First-principles data

r2SCAN meta-GGA gives the (013) surface of Ti3Ta2MoB4 in Amm2 a surface energy γ of 3.01 J/m².

r2SCAN meta-GGA predicts that AgCuSe₄TiZn in I4̄ has a density ρ of 5.321 g cm⁻³, a nearest-neighbor distance averaged over all atoms of 2.450 angstrom, a unit-cell parameter a of 5.762 angstrom, a c of 11.29 angstrom and an average Ti-site bond length (4 nearest neighbors) of 2.419 angstrom.

r2SCAN meta-GGA predicts that AlCaMgPt₂ in I4̄m2 has an interband contribution to ε_2 at 0.5 eV of 37, an interband contribution to ε_2 at 0.75 eV of 34, an interband contribution to ε_2 at 1 eV of 26, an interband contribution to ε_2 at 1.25 eV of 26, an interband contribution to ε_2 at 1.5 eV of 17 and an interband contribution to ε_2 at 2 eV of 12.

r²SCAN+rVV10 shifted to the HSE06 gap gives AgAt₂Li in P3m1 an index of refraction at 589 nm for light polarized perpendicular to the c-axis of 2.30 and a refractive index along the c axis at 589 nm of 2.25.

EAM (force field) gives AuCuPd in I4mm (remark: doubtful: it relaxed to a cell whose proportions differ from the given one's by over 8%) a mean atomic volume of 14.6 A^3/atom.

r²SCAN+rVV10 predicts that TlCdCl2F in P21/m has a Bader partial charge averaged over Tl sites of 0.82 e, a Bader partial charge averaged over Cd sites of 1.26 e, a Bader partial charge averaged over Cl sites of -0.65 e and a Bader partial charge averaged over F sites of -0.79 e.

r2SCAN meta-GGA gives La4Ge2As in I-42d a ΔE_f of -1.17 eV/atom.

r²SCAN+rVV10 predicts that Bi₂Ca₂Te₅ (0001) in P3̄m1 has a surface ionisation energy of 5.81 eV.

HSE06 hybrid DFT gives F₆RuTl in R3̄m a calculated E_gap of 2.70 eV.

r²SCAN + spin-orbit coupling gives n-type conduction in Ag₂GeHgS₄ in Pc (remark: The undoped crystal's own electrons and holes change the coefficient by 10 μV/K or more up to 10¹⁸ per cm³ at 900 K, and the second set's often at heavier doping and lower temperature too. Those values hang on the gap, and on giving electrons and holes the same relaxation time. r2SCAN usually makes a gap too narrow. HSE06 gives these bands a gap of 1.54 eV) a S (900 K, doping 1e+18 cm⁻³) of -384 μV K⁻¹, a S (900 K, doping 1e+19 cm⁻³) of -208 μV K⁻¹ and a S (900 K, doping 1e+20 cm⁻³) of -78 μV K⁻¹.

DFT-LDA predicts that CaP₂Rb₂Sr in P4̄m2 (remark: doubtful: it includes the strain energy of another functional's geometry) has a ΔE_f of -0.77 eV/atom.

r2SCAN meta-GGA predicts that Cr₂MnTe₄ in P1̄ has a magnetic moment of 0.00 μ_B/atom.

SOGGA gives Y2FeC in Immm a mean atomic volume of 19.9 A^3/atom.

r²SCAN+SOC predicts that Co₂P₂Y in I4/mmm (-2.4% isotropic strain within the (100) plane) has a magnetic moment of 0.31 μ_B/atom.

MS2 predicts that O₄SeSr in P2₁/c has a ΔE_f of -1.77 eV/atom. Experiment gives O4SeSr (P21/c) a formation enthalpy of -1143 kJ/mol (298 K).

r2SCAN meta-GGA predicts that AgCa₂Sr₈ in Immm has a mean atomic volume of 49.4 A^3/atom.